{"compound": "LaMg11Pt", "space_group": "C2/m", "method": "DFT (r2SCAN)", "stiffness coefficient c44 [GPa]": 45.3, "stiffness coefficient c55 [GPa]": 30.1, "stiffness coefficient c66 [GPa]": 17.8, "stiffness coefficient c15 [GPa]": 2.8, "stiffness coefficient c25 [GPa]": -6.6, "stiffness coefficient c35 [GPa]": 0.4}
{"compound": "La2Cu2As3O", "space_group": "P21/m", "method": "DFT (r2SCAN)", "stiffness coefficient c46 [GPa]": -2.3}
{"compound": "Hf3Zr3CoAs2", "space_group": "P-62m", "method": "DFT (r2SCAN)", "stiffness coefficient c11 [GPa]": 244, "stiffness coefficient c12 [GPa]": 87.7, "stiffness coefficient c13 [GPa]": 90.8, "stiffness coefficient c33 [GPa]": 221, "stiffness coefficient c44 [GPa]": 101}
{"compound": "Ba2CaSb2", "space_group": "Ibam", "method": "r2SCAN+rVV10", "stiffness coefficient c44 [GPa]": 12.5, "stiffness coefficient c55 [GPa]": 16.6, "stiffness coefficient c66 [GPa]": 10.7}
{"compound": "AuInSe2", "space_group": "I-42m", "method": "r2SCAN+rVV10", "stiffness coefficient c11 [GPa]": 41.4, "stiffness coefficient c12 [GPa]": 38.2, "stiffness coefficient c13 [GPa]": 11.8, "stiffness coefficient c33 [GPa]": 39.6, "stiffness coefficient c44 [GPa]": 3.3, "stiffness coefficient c66 [GPa]": 41.9}
{"compound": "NaTi2Cl6", "space_group": "C2/m", "method": "r2SCAN+U", "stiffness coefficient c46 [GPa]": 2.1}
{"compound": "RbBrCl2", "space_group": "R-3m", "method": "r2SCAN+rVV10", "stiffness coefficient c11 [GPa]": 29.2, "stiffness coefficient c12 [GPa]": 12.9, "stiffness coefficient c13 [GPa]": 5.7, "stiffness coefficient c33 [GPa]": 50.5, "stiffness coefficient c44 [GPa]": 7.1, "stiffness coefficient c14 [GPa]": 4.0}
{"compound": "Y2FeNiC", "space_group": "P4/mmm", "method": "DFT (r2SCAN)", "stiffness coefficient c11 [GPa]": 219, "stiffness coefficient c12 [GPa]": 45.3, "stiffness coefficient c13 [GPa]": 27.8, "stiffness coefficient c33 [GPa]": 292, "stiffness coefficient c44 [GPa]": 36.2, "stiffness coefficient c66 [GPa]": 45.0}
{"compound": "CaPd3F9", "space_group": "Cc", "method": "DFT (r2SCAN)", "stiffness coefficient c44 [GPa]": 13.0, "stiffness coefficient c55 [GPa]": 23.3, "stiffness coefficient c66 [GPa]": 17.6, "stiffness coefficient c15 [GPa]": -9.2, "stiffness coefficient c25 [GPa]": 5.0, "stiffness coefficient c35 [GPa]": 3.1}
{"compound": "beta-CaB4O7", "method": "DFT (r2SCAN)", "stiffness coefficient c11 [GPa]": 287, "stiffness coefficient c12 [GPa]": 59.9, "stiffness coefficient c13 [GPa]": 44.6, "stiffness coefficient c22 [GPa]": 340, "stiffness coefficient c23 [GPa]": 43.4, "stiffness coefficient c33 [GPa]": 385}
{"compound": "La8NiAg2", "space_group": "C2/m", "method": "DFT (r2SCAN)", "stiffness coefficient c46 [GPa]": 2.7}
{"compound": "CuSn2As3", "space_group": "Cc", "method": "r2SCAN+rVV10", "stiffness coefficient c11 [GPa]": 116, "stiffness coefficient c12 [GPa]": 43.0, "stiffness coefficient c13 [GPa]": 36.9, "stiffness coefficient c22 [GPa]": 117, "stiffness coefficient c23 [GPa]": 36.8, "stiffness coefficient c33 [GPa]": 124}
{"compound": "VCr2B4", "space_group": "Immm", "method": "DFT (r2SCAN)", "stiffness coefficient c11 [GPa]": 586, "stiffness coefficient c12 [GPa]": 100, "stiffness coefficient c13 [GPa]": 99.6, "stiffness coefficient c22 [GPa]": 359, "stiffness coefficient c23 [GPa]": 87.7, "stiffness coefficient c33 [GPa]": 546}
{"compound": "HfNiRhSn", "space_group": "F-43m", "method": "DFT (r2SCAN)", "stiffness coefficient c11 [GPa]": 202, "stiffness coefficient c12 [GPa]": 169, "stiffness coefficient c44 [GPa]": 64.4}
{"compound": "MnSeO3", "space_group": "Pnma", "method": "r2SCAN+U", "stiffness coefficient c11 [GPa]": 139, "stiffness coefficient c12 [GPa]": 49.8, "stiffness coefficient c13 [GPa]": 63.8, "stiffness coefficient c22 [GPa]": 127, "stiffness coefficient c23 [GPa]": 77.2, "stiffness coefficient c33 [GPa]": 156}
{"compound": "LaCuSnS3", "space_group": "P21/m", "method": "DFT (r2SCAN)", "stiffness coefficient c44 [GPa]": 37.5, "stiffness coefficient c55 [GPa]": 10.0, "stiffness coefficient c66 [GPa]": 25.5, "stiffness coefficient c15 [GPa]": -3.6, "stiffness coefficient c25 [GPa]": -3.0, "stiffness coefficient c35 [GPa]": 1.5}
{"compound": "Sr6NiPd", "space_group": "P-31c", "method": "DFT (r2SCAN)", "stiffness coefficient c11 [GPa]": 31.5, "stiffness coefficient c12 [GPa]": 10.6, "stiffness coefficient c13 [GPa]": 10.4, "stiffness coefficient c33 [GPa]": 38.2, "stiffness coefficient c44 [GPa]": 9.8, "stiffness coefficient c15 [GPa]": -1.2}
{"compound": "Zn2(AsO4)(OH)", "space_group": "P-1", "method": "DFT (r2SCAN)", "stiffness coefficient c45 [GPa]": 6.4, "stiffness coefficient c46 [GPa]": 13.4, "stiffness coefficient c56 [GPa]": -0.6}
{"compound": "Al2C", "space_group": "P63/mmc", "method": "DFT (r2SCAN)", "stiffness coefficient c11 [GPa]": 321, "stiffness coefficient c12 [GPa]": 34.9, "stiffness coefficient c13 [GPa]": 30.4, "stiffness coefficient c33 [GPa]": 347, "stiffness coefficient c44 [GPa]": 58.7}
{"compound": "WNi4Pt5", "space_group": "P4/mmm", "method": "DFT (r2SCAN)", "stiffness coefficient c11 [GPa]": 406, "stiffness coefficient c12 [GPa]": 146, "stiffness coefficient c13 [GPa]": 193, "stiffness coefficient c33 [GPa]": 316, "stiffness coefficient c44 [GPa]": 138, "stiffness coefficient c66 [GPa]": 85.9}
{"compound": "BaMnFeF7", "space_group": "C2/c", "method": "r2SCAN+U", "stiffness coefficient c46 [GPa]": -7.2}
{"compound": "TbFe4Al8", "space_group": "I4/mmm", "method": "DFT (r2SCAN)", "stiffness coefficient c11 [GPa]": 280, "stiffness coefficient c12 [GPa]": 35.2, "stiffness coefficient c13 [GPa]": 42.8, "stiffness coefficient c33 [GPa]": 267, "stiffness coefficient c44 [GPa]": 71.5, "stiffness coefficient c66 [GPa]": 78.2}
{"compound": "C9H9Cl3", "space_group": "P-1", "method": "r2SCAN+rVV10", "stiffness coefficient c44 [GPa]": 11.2, "stiffness coefficient c55 [GPa]": 6.1, "stiffness coefficient c66 [GPa]": 2.3, "stiffness coefficient c14 [GPa]": -0.8, "stiffness coefficient c15 [GPa]": 3.4, "stiffness coefficient c16 [GPa]": 0.8}
{"compound": "CeMo2SbO9", "space_group": "C2/c", "method": "r2SCAN+U", "stiffness coefficient c11 [GPa]": 106, "stiffness coefficient c12 [GPa]": 33.3, "stiffness coefficient c13 [GPa]": 26.7, "stiffness coefficient c22 [GPa]": 60.0, "stiffness coefficient c23 [GPa]": 31.6, "stiffness coefficient c33 [GPa]": 58.5}
{"compound": "C10H8Cl2Fe", "space_group": "C2/c", "method": "r2SCAN+rVV10", "stiffness coefficient c11 [GPa]": 26.4, "stiffness coefficient c12 [GPa]": 5.9, "stiffness coefficient c13 [GPa]": 9.5, "stiffness coefficient c22 [GPa]": 37.8, "stiffness coefficient c23 [GPa]": 4.2, "stiffness coefficient c33 [GPa]": 24.7}
{"compound": "Ca3Pd8Pt", "space_group": "R-3m", "method": "DFT (r2SCAN)", "stiffness coefficient c11 [GPa]": 186, "stiffness coefficient c12 [GPa]": 91.3, "stiffness coefficient c13 [GPa]": 83.7, "stiffness coefficient c33 [GPa]": 208, "stiffness coefficient c44 [GPa]": 37.7, "stiffness coefficient c14 [GPa]": 7.3}
{"compound": "La2Ni9Ga", "space_group": "Cmmm", "method": "DFT (r2SCAN)", "stiffness coefficient c11 [GPa]": 210, "stiffness coefficient c12 [GPa]": 107, "stiffness coefficient c13 [GPa]": 99.5, "stiffness coefficient c22 [GPa]": 214, "stiffness coefficient c23 [GPa]": 95.5, "stiffness coefficient c33 [GPa]": 259}
{"compound": "La6P2Te3S", "space_group": "C2/m", "method": "r2SCAN+rVV10", "stiffness coefficient c44 [GPa]": 71.4, "stiffness coefficient c55 [GPa]": 33.1, "stiffness coefficient c66 [GPa]": 26.4, "stiffness coefficient c15 [GPa]": 20.6, "stiffness coefficient c25 [GPa]": -12.9, "stiffness coefficient c35 [GPa]": -10.7}
{"compound": "calcite-type GaBO3", "method": "DFT (r2SCAN)", "stiffness coefficient c11 [GPa]": 457, "stiffness coefficient c12 [GPa]": 167, "stiffness coefficient c13 [GPa]": 113, "stiffness coefficient c33 [GPa]": 297, "stiffness coefficient c44 [GPa]": 93.4, "stiffness coefficient c14 [GPa]": 16.8}
{"compound": "Li4HP5O15", "space_group": "P-1", "method": "DFT (r2SCAN)", "stiffness coefficient c45 [GPa]": 8.9, "stiffness coefficient c46 [GPa]": 5.1, "stiffness coefficient c56 [GPa]": 6.9}
{"compound": "Hf3ZrC4", "space_group": "Pm-3m", "method": "DFT (r2SCAN)", "stiffness coefficient c11 [GPa]": 508, "stiffness coefficient c12 [GPa]": 109, "stiffness coefficient c44 [GPa]": 182}
{"compound": "Ba4Nb3O10", "space_group": "I4/mmm", "method": "DFT (r2SCAN)", "stiffness coefficient c11 [GPa]": 285, "stiffness coefficient c12 [GPa]": 82.3, "stiffness coefficient c13 [GPa]": 87.6, "stiffness coefficient c33 [GPa]": 255, "stiffness coefficient c44 [GPa]": 57.1, "stiffness coefficient c66 [GPa]": 73.7}